formula & symmetry & system & theory & remark & result \\
\hline
WMo & C2/m & - & r²SCAN & - & plasma frequency 7.44 eV; r.m.s. Fermi speed 8.51 ×10⁵ m/s; ρ$_{0}$ × λ 7.99 ×10⁻¹⁶ Ω m²; lowest plasma frequency ω$_{p}$ 7.30 eV; highest plasma frequency ω$_{p}$ in any direction 7.58 eV; best-axis ρλ 7.58 ×10⁻¹⁶ Ω m² \\
MnZr3N5 & Cm & - & r²SCAN & - & crystallographic density D$_{x}$ 5.95 g/cm^3; energy relative to competing phases 152 meV atom⁻¹; crystal binding energy relative to isolated atoms 6.30 eV per atom; density of states at the Fermi energy 0.14 per eV per atom \\
TiGeTe$_{6}$ & C2/m & - & r²SCAN+rVV10 & - & phonon cutoff frequency 294 cm-1; first moment of the normalized phonon density of states 122 cm-1; Debye characteristic temperature from the first moment of the phonon spectrum 233 K; width of the widest forbidden frequency range between phonon bands 17 cm-1; zero-point vibrational energy (ZPVE) 22.6 meV atom⁻¹; specific isochoric heat capacity c$_{v}$ at T = 298 K 0.217 kJ/(kg K) \\
Ca$_{6}$Si$_{2}$ON & Fm$\bar{3}$m & - & r²SCAN & - & absorption cross section per unit volume of a small sphere in water from 400 to 700 nm 7.6 μm²/μm³; absorption cross section per unit volume of a small sphere in water from 700 to 1350 nm 10 μm²/μm³ \\
CuPt-ordered GaAlAs$_{2}$ & R3m & manganese incorporated on the gallium sublattice, in the growth that favours it most & r²SCAN with HSE06 band edges & further charges may be stable & defect formation energy at the valence band maximum (q = -1) 1.40 eV; defect formation energy at the valence band maximum (q = -2) 4.08 eV \\
amorphous Ca0.5La0.5O0.76N0.33 on 4H-SiC & - & - & r²SCAN with hybrid band edges & a learned potential made the glass & VBO (hole barrier) 0.541 eV \\
I-42d AgGaSe2(101) on I-42d CdGeAs2(101), fit 2 & - & - & r²SCAN+rVV10 & - & ideal work of separation 0.70 J m⁻²; minimum distance across the interface 2.40 Å; interface dipole barrier 0.09 eV \\
TaNbAsBi & Pmm2 & - & PET-OMAD-S (machine-learned potential) & - & lowest zone-center optical phonon frequency (negative if imaginary) 41.27 cm-1 \\